Simulation summary

| crystal | symmetry | functional | remark | result |
|---|---|---|---|---|
| Li₂Cu₂TiS₄ | No. 121 | PET-OMat-S (machine-learned potential) | - | unit cell volume 328.3 Å³; number of formula units Z 2 |
| MoO₃·2H₂O | No. 4 | r2SCAN+rVV10 | - | unit cell volume (20 atoms) 184.6 Å³ |
| ordered Na₀.₂₅Li₀.₇₅H | No. 47 | DFT (r2SCAN) | doubtful | volume of the unit cell (8 atoms) 75.73 Å³; volume per atom 9.466 Å³ |
| V₆SnPb | No. 200 | hybrid DFT (HSE06) | - | volume of the conventional unit cell 120.3 Å³; number of atoms in the cell 8 |
| zinc-blende CdTe | F-43m | Stillinger-Weber (force field) | - | unit cell volume 275.4 Å³; number of formula units Z 4 |
| TiSn₃S₆Se₂ | No. 5 | DFT (PBEsol) | - | unit cell volume 554.8 Å³; number of formula units Z 2 |
| ZrSnS₂Se₂ | No. 6 | PBE+D3(BJ) | - | unit-cell volume (6 atoms) 144.2 Å³ |
| MnNi5 | Cmmm | DFT (r2SCAN) | - | volume of the unit cell (12 atoms) 131.5 Å³ |
| RhB | No. 216 | r2SCAN+rVV10 | - | volume of the unit cell (Z = 4) 99.04 Å³ |
| ErBiW₂O₉ | No. 62 | BEEF-vdW | - | unit cell volume 738.9 Å³; number of atoms in the cell 52; volume per atom 14.21 Å³ |
| Hf₂NbTe₂ | No. 139 | r2SCAN+rVV10 | - | cell volume V (Z = 2) 240.1 Å³ |
| LaPt₂Al₂B | No. 123 | MACE-MPA-0 (machine-learned potential) | - | unit cell volume 106.8 Å³; number of atoms in the cell 6 |
| SrTiO3 | Amm2 | MACE-MPA-0 (machine-learned potential) | - | unit-cell volume 123.7 Å³; number of atoms in the cell 10; volume per atom 12.37 Å³ |
| Ti₂Ta₂Nb₂C₃ | No. 12 | MACE-MPA-0 (machine-learned potential) | - | unit-cell volume (18 atoms) 247.5 Å³ |
| KCdAsO4 | R-3 | DFT (r2SCAN) | - | volume of the conventional unit cell (hexagonal axes, 42 atoms) 716.1 Å³ |
| MgZn₃S₂Se₂ | No. 160 | DFT (r2SCAN) | - | unit-cell volume (hexagonal axes) 525.7 Å³; number of formula units Z 3 |
| Bi₂Te₂SeS | No. 2 | DFT (PBEsol) | - | unit cell volume (12 atoms) 360.6 Å³ |
| RuPtNi₂ | No. 119 | DFT (PBEsol) | - | unit cell volume (8 atoms) 98.39 Å³ |
| EuSb₁₁As₁₂Te₃₅I | No. 8 | r2SCAN+rVV10 | - | volume of the unit cell 3823 Å³; number of formula units Z 2 |
| Mg₂AlNbO₆ | No. 146 | r2SCAN+rVV10 | - | cell volume (hexagonal axes, 30 atoms) 299.8 Å³; volume per atom 9.994 Å³ |
| Y3ThCu8 | Pmm2 | DFT (r2SCAN) | - | unit cell volume 215.5 Å³; number of atoms in the cell 12 |
| TiVNi₂Si₄ | No. 123 | DFT (r2SCAN) | - | unit-cell volume 97.31 Å³; number of atoms in the cell 8; volume per atom 12.16 Å³ |
| VCu | No. 221 | rSCAN | - | unit cell volume (2 atoms) 25.25 Å³; volume per atom 12.62 Å³ |
| Zn3Mn5O8 | P1 | r2SCAN+U | - | unit cell volume (16 atoms) 204.3 Å³; volume per atom 12.77 Å³ |